First-principles data

compound, space group, theory, remark, total magnetic moment per formula unit [μB]
barium pyroborate, P2₁/c, r²SCAN, -, 0.00
Sr3Zn2As4, C2/m, r2SCAN+rVV10, -, 0.00
Hf3Ru4In, Im-3m, r²SCAN, -, 0.00
bromellite (beryllia), -, r²SCAN, -, 0.00
NiCdFr₂F₆, R3̄m, r2SCAN+U, the magnetic order is undecided, 0.00
Nb₂Zr₃Ge₃, C2/m, r²SCAN, -, 0.00
B₆P₂O₁₁, C2, PBE, -, 0.00
regular Heusler GaCoFe₂, -, PW91, -, 6.37